Computed values

HISS predicts that trigonal Ge$_{4}$S$_{3}$Se$_{3}$Te$_{2}$ (P3m1, No. 156) (keeping the Sn$_{4}$S$_{3}$Se$_{3}$Te$_{2}$ lattice) has an average DOS within approximately ±0.4 eV of the Fermi level of 0.343 states/eV per atom.
HISS predicts that tetragonal RuIr$_{5}$Ta$_{2}$C$_{4}$ (I4/mmm, No. 139) has an average DOS within approximately ±0.4 eV of the Fermi level of 0.268 states/eV per atom.
r²SCAN gives orthorhombic Co$_{6}$Ir$_{6}$WMoTa$_{2}$ (Imm2, No. 44) (remark: doubtful: the cells may be in different spin or electronic states, so their differences needn't come from the stated change) an average DOS within approximately ±0.4 eV of the Fermi level of 0.684 states/eV per atom and a mixing enthalpy with respect to Amm2 TaWIr$_{3}$Co$_{3}$ and Amm2 TaMoIr$_{3}$Co$_{3}$ of 23.47 meV per atom.
vdW-DF-cx gives Cd3Mn3S2Se4 (P-3m1) (remark: not the ground state) an average DOS within approximately ±0.4 eV of the Fermi level of 0.374 states/eV per atom, a spin polarisation in the vicinity of the Fermi level of -10.31 % and a largest local magnetic moment (spin contribution) of 4.101 Bohr magnetons.